{"compound": "Sc3SnO", "space_group": "P4/mbm", "method": "DFT-PBEsol", "volume of the unit cell [Å³]": 170.2, "number of atoms in the cell": 10}
{"compound": "cobalt germanide (CoGe₃)", "space_group": "P4₂/mnm, no. 136", "method": "DFT-PBE", "unit cell volume (Z = 4) [Å³]": 277.9}
{"compound": "B2 HfRu", "space_group": "Pm3̄m, no. 221", "method": "DFT-PBE", "volume of the conventional unit cell [Å³]": 34.26, "number of atoms in the cell": 2}
{"compound": "cubic perovskite calcium titanate", "method": "DFT-r2SCAN", "conventional cell volume (5 atoms) [Å³]": 57.55}
{"compound": "La6TiGe2S14", "space_group": "P3", "method": "DFT-r2SCAN", "unit cell volume [Å³]": 546.0, "number of formula units Z": 1}
{"compound": "HfSnS₃Se", "space_group": "Imm2, no. 44", "method": "DFT-HSE06", "cell volume V (24 atoms) [Å³]": 588.2, "volume per atom [Å³]": 24.51}
{"compound": "tantalum niobium nitride (Ta₅NbN₆)", "space_group": "Cm, no. 8", "method": "PET-OMat-S (machine-learned potential)", "unit cell volume (Z = 2) [Å³]": 278.4}
{"compound": "Sr2CaGe2N2", "space_group": "P21/m", "method": "DFT-r2SCAN", "unit cell volume (Z = 2) [Å³]": 298.5}